First-principles data

PbFCl-type PbFI by PET-OMAD-S (machine-learned potential) -> c44 3.33 GPa, Hill-averaged Poisson ratio 0.262, longitudinal wave velocity of the polycrystalline aggregate 1.857 km s⁻¹, shear sound speed (polycrystalline) 1.054 km s⁻¹, elastic Debye temperature θD 117.1 K